Computed values

| Compound | Symmetry | System | Theory | Lowest zone-center optical phonon frequency (negative if imaginary) [cm^-1] |
|---|---|---|---|---|
| PtZrS3Te | P3m1, trigonal | under biaxial strain of -1% in the (0001) plane | rVV10 | 27.92 |
| ZnRuHf2 | P4/mmm, tetragonal | - | PET-OMat-S (machine-learned potential) | 87.06 |